Calculated properties

r²SCAN run on La2Ni3 contact to zinc oxide (000-1) finished: γ_int = -4.62 J/m²
r²SCAN run on Au3In contact to aluminum nitride (0001) finished: γ_int = 1.70 J/m²
r²SCAN run on vanadium digermanide contact to gallium nitride (0001) finished: γ_int = 1.73 J/m²
r²SCAN run on Ti2AlC on AlGaN2(10-10) finished: γ_int = -1.34 J/m²
r²SCAN run on tungsten disilicide contact to silicon(110), with interfacial Ge finished: γ_int = 1.67 J/m²
r²SCAN run on chromium contact to aluminum arsenide (001) finished: γ_int = 1.95 J/m²
r²SCAN run on hafnium carbide contact to InGaAs2(110) finished: γ_int = 0.66 J/m²
r²SCAN run on tungsten contact to aluminum arsenide (110) finished: γ_int = 2.01 J/m²
r²SCAN run on beryllium contact to InAlP2(001) finished: γ_int = 1.43 J/m²
r²SCAN run on Zr2Rh contact to H-terminated diamond(110) finished: γ_int = 0.81 J/m²
r²SCAN run on Yb3Si5 on SiGe(001) finished: γ_int = 0.573 J/m²
r²SCAN run on NbIr contact to SiGe(110) finished: γ_int = 0.40 J/m²
r²SCAN run on CrB on GaN(0001) finished: γ_int = 2.68 J/m²
r²SCAN run on Cr3Si on 3C-SiC(110) finished: γ_int = 2.99 J/m²
r²SCAN run on ScB2 on ZnS(001) finished: γ_int = 0.54 J/m²
r²SCAN run on Nb on GaAs(001) finished: γ_int = 0.260 J/m²
r²SCAN run on palladium contact to aluminum antimonide (001) finished: γ_int = -2.40 J/m²
r²SCAN run on potassium contact to cadmium selenide (0001) finished: γ_int = -1.90 J/m²
r²SCAN run on molybdenum disilicide contact to silicon(100), with interfacial Li finished: γ_int = 1.54 J/m²
r²SCAN run on chromium monoboride contact to diamond(100) finished: γ_int = 4.77 J/m²
r²SCAN run on Sc3Si5 contact to zinc sulfide (110) finished: γ_int = -0.00188 J/m²
r²SCAN run on ErPt3 contact to 4H-SiC(0001) finished: γ_int = 1.32 J/m²
r²SCAN run on AgZn contact to O-terminated diamond(100) finished: γ_int = -2.19 J/m²
r²SCAN run on zinc contact to silicon(110) finished: γ_int = 0.852 J/m²